Formula & Space group & Functional & Hole-band spin splitting [meV] & Energy separation of the spin-split conduction bands [meV] \\
\hline
C13H21NO2S2 & P21 & r2SCAN + spin-orbit coupling & 0.00 & 0.00 \\